DFT (r2SCAN) run on Y4RuAg3 (space group P4/mmm), 99Ru Mössbauer spectrum finished: isomer shift (IS) at the Ru site relative to Ru metal = -0.13 mm/s, eQV_zz(Ru) = 0.18 mm/s, electric field gradient (EFG) Vzz at ruthenium nuclei = 2.37 ×10²¹ V/m², η of the EFG at Ru = 0.00